Calculated properties

Al3GaO12Sc4 [No. 2] by DFT-PBEsol → conventional cell volume 188.7 Å³, number of atoms in the cell 20
BrCsO3 [No. 160] by DFT-HSE06 → volume of the conventional unit cell (hexagonal axes) 319.5 Å³, number of formula units Z 3
Mg4Pt5Ti [No. 123] by DFT-PBEsol → conventional cell volume (Z = 1) 153.4 Å³, volume per atom 15.34 Å³
Mg4PtRhSn2 [No. 187] by DFT-r2SCAN → cell volume V 154.7 Å³, number of atoms in the cell 8, volume per atom 19.34 Å³